DFT results

formula	symmetry	functional	remark	result
AuAg$_3$	R$\bar{3}$m, No. 166	EAM (force field)	-	unit cell volume (hexagonal axes) 203.2 Å³; number of atoms in the cell 12
Ca$_2$Pb$_4$Se$_3$S$_3$	P2/m, No. 10	DFT (PBEsol)	-	volume of the unit cell 314.5 Å³; number of formula units Z 1; volume per atom 26.21 Å³
In$_7$Zn$_2$	P$\bar{3}$1m, No. 162	DFT (r2SCAN)	doubtful: it relaxed to a cell whose proportions differ from the given one's by over 8%	cell volume V 217.4 Å³; number of atoms in the cell 9
MoTiC2	P-3m1	PET-OMat-S (machine-learned potential)	-	volume of the conventional unit cell (Z = 1) 42.69 Å³
InAl$_2$Sb$_3$	Cc, No. 9	r2SCAN+rVV10	-	volume of the unit cell 739.7 Å³; number of formula units Z 4
calcium bromide iodide (CaIBr)	Pnma, No. 62	r2SCAN+rVV10	-	volume of the unit cell 450.0 Å³; number of atoms in the cell 12
V$_4$SiB$_4$	Immm, No. 71	DFT (PBE)	-	volume of the unit cell 169.6 Å³; number of atoms in the cell 18
Hf3NbO8	P-4m2	SevenNet-l3i5 (machine-learned potential)	-	cell volume (Z = 1) 135.7 Å³; volume per atom 11.31 Å³
MgZnSiO4	I212121	rigid-ion Morse (force field)	-	volume of the unit cell 321.0 Å³; number of atoms in the cell 28
SrZn$_2$AlGe	I4mm, No. 107	DFT (r2SCAN)	-	unit-cell volume 203.6 Å³; number of atoms in the cell 10; volume per atom 20.36 Å³
Sr$_2$Pd$_3$AlGe$_4$	P$\bar{4}$m2, No. 115	DFT (r2SCAN)	-	volume of the conventional unit cell (Z = 1) 199.0 Å³
cadmium carbonate (CdCO$_3$)	Pnma, No. 62	DFT (r2SCAN)	-	unit-cell volume 216.0 Å³; number of formula units Z 4
CoNi3Ge2Si2	Pm	DFT (PBE)	-	cell volume 205.5 Å³; number of formula units Z 2
Mo$_2$Pd$_8$Cu	C2/m, No. 12	DFT (r2SCAN)	-	unit cell volume (Z = 2) 323.0 Å³
Ti$_2$Ni$_3$Al	P4/mmm, No. 123	HISS	-	conventional cell volume (Z = 1) 76.40 Å³; volume per atom 12.73 Å³
rubidium hexafluorobromate(V) (RbBrF$_6$)	R$\bar{3}$m, No. 166	DFT (LDA)	-	cell volume (hexagonal axes) 335.6 Å³; number of formula units Z 3; volume per atom 13.98 Å³
Sr2ZrHfO6	C2/m	SevenNet-0 (machine-learned potential)	-	volume of the unit cell 283.0 Å³; number of atoms in the cell 20
Ba2WMoO6	I4/mmm	r2SCAN+U	-	unit-cell volume 275.6 Å³; number of atoms in the cell 20
Ba2Cd2Au4LiZn	C222	r2SCAN+SOC	-	volume of the conventional unit cell (20 atoms) 489.2 Å³
InAlTeO6	P312	hybrid DFT (HSE06)	-	unit-cell volume 99.09 Å³; number of formula units Z 1
La$_2$GaGe$_3$	C2, No. 5	DFT (r2SCAN)	-	volume of the unit cell (12 atoms) 285.4 Å³
La2Ir3CuTl4	P-4m2	DFT (r2SCAN)	-	unit cell volume 228.7 Å³; number of atoms in the cell 10
CoFe	R-3m	EAM (force field)	-	unit-cell volume (hexagonal axes) 67.75 Å³; number of atoms in the cell 6
LiIrS$_2$	P$\bar{3}$m1, No. 164	DFT (PBEsol)	-	unit cell volume 62.54 Å³; number of formula units Z 1
K$_9$Ti$_9$SbTe$_{17}$	P3m1, No. 156	DFT (r2SCAN)	-	cell volume (36 atoms) 1097 Å³
Mn5Ga	Cmmm	DFT (PBEsol)	-	unit cell volume 133.3 Å³; number of atoms in the cell 12
HfZrSi$_2$	Amm2, No. 38	r2SCAN+rVV10	-	unit cell volume 137.0 Å³; number of formula units Z 2; volume per atom 17.13 Å³
ZrSe3	P21/m	B3LYP	it relaxed far from the starting structure	volume of the unit cell 306.5 Å³; number of formula units Z 2
V$_4$Co$_4$Si$_3$Ge	P$\bar{4}$3m, No. 215	SevenNet-l3i5 (machine-learned potential)	-	unit cell volume 163.4 Å³; number of formula units Z 1
PbW2O2Cl6	Immm	r2SCAN+rVV10	-	cell volume V 455.2 Å³; number of formula units Z 2; volume per atom 20.69 Å³
Cd3Zn2S2Te3	Imm2	DFT (PBEsol)	-	conventional cell volume (20 atoms) 551.8 Å³; volume per atom 27.59 Å³
MgTi2O4	Imm2	r2SCAN+U	-	conventional cell volume 149.9 Å³; number of formula units Z 2; volume per atom 10.71 Å³